When BaPb3 (space group Pm-3m) is calculated with AM05, the volume of the unit cell is 131.0 Å³ and the number of formula units Z is 1. When Na2LiPr3Cl12 (space group P1, No. 1) is calculated with r²SCAN+rVV10, the volume of the unit cell is 416.2 Å³ and the number of formula units Z is 1.